compound  space group  method  unit-cell volume [Å³]  number of atoms in the cell
BeLiPt₃Zn  P4mm, #99  r2SCAN meta-GGA  75.42  6